Calculated properties

P4/nmm HfSiS(001) on I-42m Cu2HgSiTe4(103) was studied in r²SCAN+rVV10 with HSE06 band edges (remark: this method failed a lab check: a barrier's change between two metals on one substrate), where its Schottky barrier to the conduction band equals 0.46 eV and its Schottky barrier to the valence band equals 0.24 eV.

Experiment gives Au on Ge a Schottky barrier for electrons of 0.59 eV (300 K, n-type; average where reported values spread) and a Schottky barrier for holes of 0.07 eV (p-type). Within r²SCAN+rVV10 with HSE06 band edges, Fm-3m Au(100) on Fd-3m Ge(100) (remark: this method failed a lab check: a barrier's change between two metals on one substrate) is found to have a Schottky barrier to the conduction band of 0.64 eV and a Schottky barrier to the valence band of 0.03 eV.

NbC on Si (100) was studied in r²SCAN with HSE06 band edges (remark: this method failed its lab check), where its Schottky barrier to the conduction band equals 0.22 eV and its Schottky barrier to the valence band equals 0.90 eV.

Within r²SCAN+rVV10 with HSE06 band edges, the interface between Ti (0001) and CaO (110) is found to have a Schottky barrier to the conduction band of 1.08 eV.

Within r²SCAN with HSE06 band edges, HfRh3 on 6H-SiC(0001) (remark: this method failed its lab check) is found to have a Schottky barrier to the conduction band of 1.15 eV and a Schottky barrier to the valence band of 1.76 eV.

a film of CuAu3 (100) on GaSb (100) was studied in r²SCAN+rVV10 with HSE06 band edges (remark: this method failed a lab check: a barrier's change between two metals on one substrate), where its Schottky barrier to the conduction band equals 0.53 eV and its Schottky barrier to the valence band equals 0.08 eV.

In the lab, In on ZnO shows a Schottky barrier for electrons of 0.3 eV (300 K, n-type). Within r²SCAN with HSE06 band edges, In on ZnO (000-1) (remark: this method failed its lab check) is found to have a Schottky barrier to the conduction band of 0.13 eV and a Schottky barrier to the valence band of 2.37 eV.

Measurements on Pt on Ga2O3 (β) find a Schottky barrier for electrons of 1.15 eV (1e+16 carriers per cm³, n-type, ideality factor 1.0, I-V and C-V). the interface between Pt (111) and corundum-type Ga2O3 (11−20) was studied in r²SCAN+rVV10 with HSE06 band edges, where its Schottky barrier to the conduction band equals 1.16 eV.

Within r²SCAN+rVV10 with HSE06 band edges, a film of HfRu (110) on YVO4 (100) (remark: this method failed a lab check: a barrier's change between two metals on one substrate) is found to have a Schottky barrier to the conduction band of 0.350 eV and a Schottky barrier to the valence band of 4.10 eV.

NiSi on Si(111), with segregated Ir was studied in r²SCAN with HSE06 band edges (remark: this method failed its lab check), where its Schottky barrier to the conduction band equals 0.61 eV and its Schottky barrier to the valence band equals 0.51 eV.

NiSi on InAlP2 (001) was studied in r²SCAN with HSE06 band edges (remark: this method failed a lab check: a barrier's change between two contacts on one III–V crystal; this method failed a lab check: a barrier's change between two nitrides or other such compounds on Si or Ge), where its Schottky barrier to the conduction band equals 1.02 eV and its Schottky barrier to the valence band equals 1.21 eV.

HfSi on AlGaAs2(110) was studied in r²SCAN with HSE06 band edges (remark: this method failed a lab check: a barrier's change between two contacts on one III–V crystal; this method failed a lab check: a barrier's change between two nitrides or other such compounds on Si or Ge), where its Schottky barrier to the conduction band equals 0.76 eV and its Schottky barrier to the valence band equals 0.98 eV.

Fm-3m Al(111) on Pnma Ca2Ge(001) was studied in r²SCAN+rVV10 with HSE06 band edges (remark: this method failed a lab check: a barrier's change between two metals on one substrate), where its Schottky barrier to the conduction band equals 0.627 eV and its Schottky barrier to the valence band equals 0.0677 eV.

Within r²SCAN+rVV10 with HSE06 band edges, the interface between Al (111) and Mg-terminated KMgF3 (001) is found to have a Schottky barrier to the conduction band of 3.64 eV.

Within r²SCAN with hybrid band edges, the Al0.8B0.2O0.33N0.78/GaN heterojunction (remark: a learned potential made the glass; this method failed a lab check: barrier for electrons) is found to have an electron barrier height of 1.59 eV.

the Al0.8Nd0.2O1.5/4H-SiC heterojunction was studied in r²SCAN with hybrid band edges (remark: a learned potential made the glass; this method failed a lab check: barrier for electrons; 4f levels left out), where its electron barrier height equals 0.90 eV.